crystal	space group	theory	result
Pt3Cu7	Cm	EAM (force field)	cell volume V (20 atoms) 244.4 Å³
ZnBeTe2	I-42d	HSEsol	unit cell volume 395.5 Å³; number of atoms in the cell 16
Ti2MoAu	Fm-3m	PBEsol	cell volume (16 atoms) 250.2 Å³
La6Si2Bi	Immm	r2SCAN	unit cell volume 1130 Å³; number of atoms in the cell 36; volume per atom 31.38 Å³
cubic ZrO2	Fm-3m	TPSS	cell volume V (Z = 4) 133.1 Å³
TiHfZr2	Cmmm	r2SCAN	unit-cell volume (8 atoms) 173.3 Å³
YAlO3 (yttrium monoaluminate)	P6_3cm	PBEsol	cell volume (30 atoms) 347.4 Å³
Si4Ge3C	P-43m	PBEsol	volume of the unit cell 143.4 Å³; number of formula units Z 1; volume per atom 17.92 Å³